Calculated properties

Q: What does r2SCAN give for orthorhombic Ga4NiCa [No. 63]?
A: The density is 6.10 g/cm³, the energy above competing phases is 42 meV/atom, the cohesive energy is 3.46 eV/atom and the states at Fermi level is 0.31 per eV per atom.

Task: estimate the r²SCAN+rVV10 result for hexagonal RhBa2 [No. 186].
Answer: field gradient Vzz (Rh) -3.26 ×10²¹ V/m² and field gradient's asymmetry (Rh) 0.00

Task: estimate the r²SCAN+rVV10 result for monoclinic Sb3AsS6 [No. 11].
Answer: volume 24.7 Å³/atom

Q: What does PBEsol give for B2 AlPd?
A: The density of states within about 0.2 eV of the Fermi level is 0.315 states/eV per atom and the mean Fermi velocity is 10.46 10⁵ m/s.